First-principles data

* lithium vanadium oxide LiV4O10 (P1, No. 1): r2SCAN+U unit cell volume (15 atoms) 209.8 Å³
* rock-salt TaC (Fm-3m, No. 225): PET-OMATPES (a learned potential that was trained on r2SCAN), at its own relaxed structure and not DFT's unit cell volume 89.12 Å³, number of atoms in the cell 8